When ordered Hf0.5Zr0.5O2 (#119) (temperature: 300) is calculated with Boltzmann equation in r2SCAN, the average κL at 300 K (BTE, r2SCAN) is 13.89 W/(m K), the smallest principal value of the lattice thermal conductivity tensor at 300 K calculated with the r²SCAN functional is 6.89 W/(m K), the κL,max/κL,min (r2SCAN, 300 K) is 2.5, the r2SCAN average phonon linewidth-to-frequency ratio at 300 K is 1.7 % and the coherence fraction κC/(κP + κC) at 300 K from r2SCAN BTE calculations is 2.01 %. We ran Boltzmann equation in r2SCAN on MgN6Zr4 (#12) (temperature: 300) and found that its average κL at 300 K (BTE, r2SCAN) is 4.60 W/(m K), its lowest principal lattice thermal conductivity at 300 K from the phonon Boltzmann equation with r2SCAN force constants is 3.23 W/(m K), its highest-to-lowest directional ratio of lattice thermal conductivity κl at 300 K obtained by solving the BTE with r2SCAN force constants is 1.77, its r2SCAN average phonon linewidth-to-frequency ratio at 300 K is 3.7 % and its coherence fraction κC/(κP + κC) at 300 K from r2SCAN BTE calculations is 12.61 %. When ZnSiSb2 (I-42d) (temperature: 300) is calculated with Boltzmann equation in r2SCAN+rVV10, the average κL at 300 K (BTE, r2SCAN) is 21.45 W/(m K), the lowest principal lattice thermal conductivity at 300 K from the phonon Boltzmann equation with r2SCAN force constants is 20.63 W/(m K), the highest-to-lowest directional ratio of lattice thermal conductivity κl at 300 K obtained by solving the BTE with r2SCAN force constants is 1.06, the average phonon broadening relative to mode frequency at 300 K from the BTE with the r2SCAN functional is 0.56 % and the coherence fraction κC/(κP + κC) at 300 K from r2SCAN BTE calculations is 0.61 %. When Li2O5Si2 (#60) (temperature: 300) is calculated with Boltzmann equation in r2SCAN, the average κL at 300 K (BTE, r2SCAN) is 8.09 W/(m K), the r2SCAN average phonon linewidth-to-frequency ratio at 300 K is 1.7 % and the coherence fraction κC/(κP + κC) at 300 K from r2SCAN BTE calculations is 8.75 %.